Calculations on BaLa2Ca3 (P4/mmm) with DFT-r2SCAN yield a unit-cell volume (6 atoms) of 267.1 Å³.

Calculations on Ru2Sn3Pb (Fmm2) with r2SCAN+rVV10 yield a unit-cell volume of 476.7 Å³ and a number of formula units Z of 4.

Calculations on AlB5N6 (R3) with GAM yield a unit-cell volume (hexagonal axes, 36 atoms) of 240.1 Å³.

With DFT-PBEsol, we obtain for gamma-P3N5 (Imm2) a unit-cell volume (Z = 2) of 149.6 Å³.

Calculations on Ta2VRh3Ni6 (C2/m) with PET-OMat-S (machine-learned potential) yield a unit-cell volume (Z = 2) of 308.3 Å³.

With DFT-HSE06, we obtain for La3LuCr4C2Si4 (Amm2) a unit-cell volume of 493.8 Å³ and a number of atoms in the cell of 28.

Calculations on BaI2 (P-62m) with PET-MAD-S 1.6+D3(BJ) (machine-learned potential) yield a unit-cell volume (Z = 3) of 371.8 Å³.

Calculations on GaAl3N4 (Pm) with DFT-r2SCAN yield a unit-cell volume of 85.20 Å³ and a number of formula units Z of 1.

Calculations on Hf2TiRu (P4/mmm) with SevenNet-l3i5 (machine-learned potential) yield a unit-cell volume of 73.17 Å³ and a number of atoms in the cell of 4.

With DFT (LDA), we obtain for RuCo2NiSi2 (P3m1) a unit-cell volume (6 atoms) of 64.56 Å³.

Calculations on Sr2Ag2SeTeF2 (P4mm) with DFT-HSE06 yield a unit-cell volume (8 atoms) of 173.0 Å³.

Calculations on Fe2RuMn3Ni2 (R3m) with PET-OMat-S (machine-learned potential) yield a unit-cell volume (hexagonal axes) of 276.4 Å³, a number of formula units Z of 3 and a volume per atom of 11.52 Å³.

Calculations on LaPtP (I41md) with vdW-DF-cx yield a unit-cell volume (Z = 4) of 252.1 Å³.

Calculations on NaNbO2 (P63/mmc) with r2SCANh yield a unit-cell volume (8 atoms) of 86.40 Å³ and a volume per atom of 10.80 Å³.

With PET-OMat-S (machine-learned potential), we obtain for Pd2AgSn (P4/mmm) a unit-cell volume of 69.02 Å³, a number of formula units Z of 1 and a volume per atom of 17.25 Å³.

With DFT-r2SCAN, we obtain for Li7BiO6 (R3) a unit-cell volume (hexagonal axes, Z = 3) of 410.3 Å³.

With DFT-PBE, we obtain for Rb2Na2HgBi2 (R-3m) a unit-cell volume (hexagonal axes) of 923.6 Å³ and a number of atoms in the cell of 21.

With DFT-r2SCAN, we obtain for Zr2TcOs (Fm-3m) a unit-cell volume (16 atoms) of 280.3 Å³.

With PET-OMAD-S (machine-learned potential), we obtain for Nb3MoAs6 (Cm) a unit-cell volume (20 atoms) of 362.2 Å³ and a volume per atom of 18.11 Å³.

Calculations on beta-LiPb with PET-OMat-S (machine-learned potential) yield a unit-cell volume (Z = 1) of 45.39 Å³.

With r2SCAN+rVV10, we obtain for NaAc2FeSe6 (Fm-3m) a unit-cell volume (Z = 4) of 987.8 Å³ and a volume per atom of 24.70 Å³.

With rev-vdW-DF2, we obtain for Pb4S2SeTe (Pm) a unit-cell volume (8 atoms) of 240.9 Å³ and a volume per atom of 30.11 Å³.

Calculations on RbMnICl6 (Cm) with r2SCAN+U+rVV10 yield a unit-cell volume of 526.9 Å³, a number of atoms in the cell of 18 and a volume per atom of 29.27 Å³.

Calculations on Zn3As2 (I-42d) with DFT-HSE06 yield a unit-cell volume (20 atoms) of 410.6 Å³.